RbSbO<sub>3</sub> (R-3) by HSE06 => theoretical direct gap E<sub>g</sub>^dir 4.80 eV, theoretical band gap including spin-orbit coupling 4.57 eV
tribasic barium phosphate (R-3m) by HSE06 => theoretical direct gap E<sub>g</sub>^dir 7.03 eV
Sn<sub>2</sub>Ga<sub>2</sub>S<sub>5</sub> (Pna2<sub>1</sub>) by r2SCAN0 => theoretical direct gap E<sub>g</sub>^dir 3.29 eV
MgZnTi2O6 (R3) by HSE06 => theoretical direct gap E<sub>g</sub>^dir 5.03 eV, theoretical band gap including spin-orbit coupling 4.97 eV
TaPdAcO<sub>6</sub> (P-31c) by HSE06 => theoretical direct gap E<sub>g</sub>^dir 3.50 eV, theoretical band gap including spin-orbit coupling 3.42 eV, theoretical direct band gap with SOC 3.44 eV
Na2Cd(SO4)2 (C2/c) by HSE06 => theoretical direct gap E<sub>g</sub>^dir 6.24 eV, theoretical band gap including spin-orbit coupling 6.00 eV
C24H34N4NiS4 (P-1) by r2SCAN+rVV10 => theoretical direct gap E<sub>g</sub>^dir 1.86 eV
vacancy-ordered double perovskite NbCs<sub>2</sub>Cl<sub>6</sub> by HSE06 => theoretical direct gap E<sub>g</sub>^dir 1.70 eV
Pa<sub>2</sub>TlS<sub>5</sub> (I4/mcm) by r2SCAN+rVV10 => theoretical direct gap E<sub>g</sub>^dir 0.72 eV, theoretical band gap including spin-orbit coupling 0.53 eV
PaNa<sub>2</sub>Cl<sub>6</sub> (P4<sub>2</sub>/mnm) by HSE06 => theoretical direct gap E<sub>g</sub>^dir 3.47 eV
Ti<sub>2</sub>Sr<sub>2</sub>O<sub>5</sub> (Cc) by HSE06 => theoretical direct gap E<sub>g</sub>^dir 1.44 eV
Bi<sub>4</sub>Y<sub>2</sub>S<sub>9</sub> (P-3c1) by r2SCAN+rVV10 => theoretical direct gap E<sub>g</sub>^dir 1.84 eV, theoretical band gap including spin-orbit coupling 0.92 eV
W<sub>4</sub>LuNa<sub>5</sub>O<sub>16</sub> (I4<sub>1</sub>/a) by r2SCAN => theoretical direct gap E<sub>g</sub>^dir 4.98 eV, theoretical band gap including spin-orbit coupling 4.94 eV
TlNaCs<sub>2</sub>F<sub>6</sub> (Fm-3m) by HSE06 => theoretical direct gap E<sub>g</sub>^dir 5.66 eV, theoretical band gap including spin-orbit coupling 5.64 eV, theoretical direct band gap with SOC 5.64 eV
AlY<sub>3</sub>Si<sub>5</sub>ON<sub>10</sub> (P2) by r2SCAN0 => theoretical direct gap E<sub>g</sub>^dir 5.38 eV, theoretical band gap including spin-orbit coupling 5.29 eV, mass density 4.13 g/cm3, formation energy with respect to competing phases 119 meV per atom
Rb2MoOF5 (I4mm) by HSE06 => theoretical direct gap E<sub>g</sub>^dir 3.30 eV